compound & symmetry & method & result \\
\hline
SF6 & C2/m & r²SCAN+rVV10 & conventional cell volume (Z = 6) 493.1 Å³ \\
Na₃TeF & Pm3̄m & mBEEF & cell volume V (Z = 1) 100.0 Å³ \\
Ag₂GaBSSe₃ & P1 & r2SCAN meta-GGA & unit cell volume (Z = 1) 168.1 Å³; volume per atom 21.01 Å³ \\
SnGe₂As₃ & Cm & optB86b-vdW & unit cell volume (Z = 4) 606.0 Å³; volume per atom 25.25 Å³ \\
Ga₂AsN & P4̄m2 & PET-OMAD-S (machine-learned potential) & unit cell volume (4 atoms) 65.66 Å³; volume per atom 16.42 Å³ \\
X2-Y₂SiO₅ & C2/c & HSEsol & cell volume 837.8 Å³; number of formula units Z 8; volume per atom 13.09 Å³ \\
NbRh₃B & Pm3̄m & vdW-DF2 & unit cell volume 74.29 Å³; number of atoms in the cell 5 \\
Co2ZrSi2 & I4/mmm & DFT (PBEsol) & conventional cell volume 131.3 Å³; number of atoms in the cell 10 \\